We ran r2SCAN meta-GGA on pyrope (Mg$_{3}$Al$_{2}$Si$_{3}$O$_{12}$) and found that its vibrational frequency with the highest IR intensity is 877 1/cm, its intensity of the strongest infrared line is 3412 km/mol, its sum of infrared (IR) band intensities is 14761 km/mol and its wavenumber of the highest-lying longitudinal polar phonon is 1057 1/cm. We ran r2SCAN meta-GGA on ZnBeO$_{2}$ (I$\bar{4}$2d, No. 122) and found that its vibrational frequency with the highest IR intensity is 710 1/cm, its intensity of the strongest infrared line is 1200 km/mol, its sum of infrared (IR) band intensities is 2752 km/mol and its wavenumber of the highest-lying longitudinal polar phonon is 903 1/cm. When YAlSe$_{3}$ (Pm, No. 6) is calculated with r2SCAN+rVV10 and r2SCAN, the vibrational frequency with the highest IR intensity is 170 1/cm, the intensity of the strongest infrared line is 352 km/mol, the sum of infrared (IR) band intensities is 1535 km/mol and the wavenumber of the highest-lying longitudinal polar phonon is 426 1/cm. When AgCuFe$_{2}$O$_{4}$ (P$\bar{6}$m2, No. 187) is calculated with r2SCAN+U and HSE06, the vibrational frequency with the highest IR intensity is 337 1/cm, the intensity of the strongest infrared line is 3980 km/mol, the sum of infrared (IR) band intensities is 5492 km/mol and the wavenumber of the highest-lying longitudinal polar phonon is 714 1/cm. When ν-DyBO$_{3}$ (P$\bar{1}$, No. 2) is calculated with r2SCAN meta-GGA, the vibrational frequency with the highest IR intensity is 1360 1/cm, the intensity of the strongest infrared line is 924 km/mol, the sum of infrared (IR) band intensities is 4405 km/mol and the wavenumber of the highest-lying longitudinal polar phonon is 1486 1/cm. When La$_{4}$MgTi$_{3}$O$_{12}$ (P$\bar{1}$, No. 2) is calculated with r2SCAN+U and HSE06, the vibrational frequency with the highest IR intensity is 347 1/cm, the intensity of the strongest infrared line is 2849 km/mol, the sum of infrared (IR) band intensities is 22406 km/mol and the wavenumber of the highest-lying longitudinal polar phonon is 691 1/cm. When Sr$_{2}$GdCu$_{2}$GaO$_{7}$ (Ima2, No. 46) is calculated with r2SCAN and HSE06, the vibrational frequency with the highest IR intensity is 346 1/cm, the intensity of the strongest infrared line is 809 km/mol, the sum of infrared (IR) band intensities is 8049 km/mol and the wavenumber of the highest-lying longitudinal polar phonon is 714 1/cm. When distorted antiperovskite Ca$_{3}$AsN is calculated with r2SCAN meta-GGA, the vibrational frequency with the highest IR intensity is 350 1/cm, the intensity of the strongest infrared line is 1201 km/mol, the sum of infrared (IR) band intensities is 4860 km/mol and the wavenumber of the highest-lying longitudinal polar phonon is 502 1/cm. When CuAlCOCl$_{4}$ (P$\bar{1}$, No. 2) is calculated with r2SCAN+rVV10 and r2SCAN, the vibrational frequency with the highest IR intensity is 2159 1/cm, the intensity of the strongest infrared line is 797 km/mol, the sum of infrared (IR) band intensities is 1848 km/mol and the wavenumber of the highest-lying longitudinal polar phonon is 2177 1/cm. We ran r2SCAN meta-GGA on Y$_{4}$Zr$_{3}$O$_{12}$ (P1, No. 1) and found that its vibrational frequency with the highest IR intensity is 358 1/cm, its intensity of the strongest infrared line is 2603 km/mol, its sum of infrared (IR) band intensities is 19954 km/mol and its wavenumber of the highest-lying longitudinal polar phonon is 718 1/cm. We ran r2SCAN meta-GGA on Ba$_{3}$V$_{2}$O$_{8}$ (R$\bar{3}$m, No. 166) and found that its vibrational frequency with the highest IR intensity is 799 1/cm, its intensity of the strongest infrared line is 4415 km/mol, its sum of infrared (IR) band intensities is 8899 km/mol and its wavenumber of the highest-lying longitudinal polar phonon is 935 1/cm. We ran r2SCAN meta-GGA on monoclinic double perovskite Ba$_{2}$NdNbO$_{6}$ (C2/m, No. 12) and found that its vibrational frequency with the highest IR intensity is 470 1/cm, its intensity of the strongest infrared line is 1727 km/mol, its sum of infrared (IR) band intensities is 13494 km/mol and its wavenumber of the highest-lying longitudinal polar phonon is 678 1/cm. We ran r2SCAN meta-GGA on Ta$_{2}$O$_{5}$ (Pbam, No. 55) and found that its vibrational frequency with the highest IR intensity is 624 1/cm, its intensity of the strongest infrared line is 3407 km/mol, its sum of infrared (IR) band intensities is 11430 km/mol and its wavenumber of the highest-lying longitudinal polar phonon is 1025 1/cm. We ran r2SCAN meta-GGA on Rb$_{2}$TiO$_{3}$ (Cmce, No. 64) and found that its vibrational frequency with the highest IR intensity is 667 1/cm, its intensity of the strongest infrared line is 1128 km/mol, its sum of infrared (IR) band intensities is 3567 km/mol and its wavenumber of the highest-lying longitudinal polar phonon is 860 1/cm. When CoSi(BO3)2 (R-3) is calculated with r2SCAN+U and HSE06, the vibrational frequency with the highest IR intensity is 1263 1/cm, the intensity of the strongest infrared line is 4643 km/mol, the sum of infrared (IR) band intensities is 9302 km/mol and the wavenumber of the highest-lying longitudinal polar phonon is 1446 1/cm. We ran r2SCAN and HSE06 on Na$_{2}$Cu$_{2}$Si$_{4}$O$_{11}$ (P$\bar{1}$, No. 2) and found that its vibrational frequency with the highest IR intensity is 1025 1/cm, its intensity of the strongest infrared line is 2483 km/mol, its sum of infrared (IR) band intensities is 12407 km/mol and its wavenumber of the highest-lying longitudinal polar phonon is 1234 1/cm. When CaSeO$_{3}$ (P2$_{1}$/c, No. 14) is calculated with r2SCAN meta-GGA, the vibrational frequency with the highest IR intensity is 732 1/cm, the intensity of the strongest infrared line is 634 km/mol, the sum of infrared (IR) band intensities is 2753 km/mol and the wavenumber of the highest-lying longitudinal polar phonon is 859 1/cm. We ran r2SCAN meta-GGA on Zn2GeSiN4 (I-4) and found that its vibrational frequency with the highest IR intensity is 647 1/cm, its intensity of the strongest infrared line is 2327 km/mol, its sum of infrared (IR) band intensities is 7556 km/mol and its wavenumber of the highest-lying longitudinal polar phonon is 936 1/cm. We ran r2SCAN and HSE06 on GdBiO$_{4}$ (P2$_{1}$/c, No. 14) and found that its vibrational frequency with the highest IR intensity is 388 1/cm, its intensity of the strongest infrared line is 804 km/mol, its sum of infrared (IR) band intensities is 4893 km/mol and its wavenumber of the highest-lying longitudinal polar phonon is 668 1/cm. When cubic perovskite RbVF$_{3}$ is calculated with r2SCAN+U and HSE06, the vibrational frequency with the highest IR intensity is 436 1/cm, the intensity of the strongest infrared line is 768 km/mol, the sum of infrared (IR) band intensities is 1036 km/mol and the wavenumber of the highest-lying longitudinal polar phonon is 524 1/cm. We ran r2SCAN+U and HSE06 on Ce$_{2}$NCl$_{3}$ (Ibam, No. 72) and found that its vibrational frequency with the highest IR intensity is 343 1/cm, its intensity of the strongest infrared line is 1680 km/mol, its sum of infrared (IR) band intensities is 3904 km/mol and its wavenumber of the highest-lying longitudinal polar phonon is 555 1/cm. We ran r2SCAN+rVV10 and r2SCAN on Hg$_{2}$GeSe$_{4}$ (I$\bar{4}$, No. 82) and found that its vibrational frequency with the highest IR intensity is 255 1/cm, its intensity of the strongest infrared line is 446 km/mol, its sum of infrared (IR) band intensities is 1301 km/mol and its wavenumber of the highest-lying longitudinal polar phonon is 290 1/cm. When Hg$_{3}$BeS$_{4}$ (I$\bar{4}$2m, No. 121) is calculated with r2SCAN meta-GGA, the vibrational frequency with the highest IR intensity is 476 1/cm, the intensity of the strongest infrared line is 1286 km/mol, the sum of infrared (IR) band intensities is 3633 km/mol and the wavenumber of the highest-lying longitudinal polar phonon is 512 1/cm. When KLaSi(CN$_{2}$)$_{4}$ (P2$_{1}$2$_{1}$2, No. 18) is calculated with r2SCAN meta-GGA, the vibrational frequency with the highest IR intensity is 2173 1/cm, the intensity of the strongest infrared line is 6675 km/mol, the sum of infrared (IR) band intensities is 18429 km/mol and the wavenumber of the highest-lying longitudinal polar phonon is 2286 1/cm.